{"compound": "BiZrGe2O8", "space_group": "I-4m2", "method": "DFT (r2SCAN)", "Bi-6s N(EF) per eV per Bi atom": 0.62, "Bi-6p N(EF) per eV per Bi atom": 0.015, "Zr-4d N(EF) per eV per Zr atom": 0.015, "Ge-4s N(EF) per eV per Ge atom": 0.006, "Ge-4p N(EF) per eV per Ge atom": 0.012, "O-2p N(EF) per eV per O atom": 0.19}
{"compound": "IrPd4In5", "space_group": "P4/mmm", "method": "DFT (r2SCAN)", "Ir-5d N(EF) per eV per Ir atom": 0.46, "Pd-4d N(EF) per eV per Pd atom": 0.20, "In-5s N(EF) per eV per In atom": 0.064, "In-5p N(EF) per eV per In atom": 0.26}
{"compound": "Ni8In2As", "space_group": "P4/mmm", "method": "DFT (r2SCAN)", "Ni-3d N(EF) per eV per Ni atom": 0.75, "In-5s N(EF) per eV per In atom": 0.092, "In-5p N(EF) per eV per In atom": 0.11, "As-4s N(EF) per eV per As atom": 0.011, "As-4p N(EF) per eV per As atom": 0.20}
{"compound": "As4 Hf2 Ni1 Pd3 Ti1", "space_group": "Pm", "method": "DFT (r2SCAN)", "Hf-5d N(EF) per eV per Hf atom": 0.17, "Ti-3d N(EF) per eV per Ti atom": 0.39, "Ni-3d N(EF) per eV per Ni atom": 0.18, "Pd-4d N(EF) per eV per Pd atom": 0.070, "As-4s N(EF) per eV per As atom": 0.005, "As-4p N(EF) per eV per As atom": 0.069}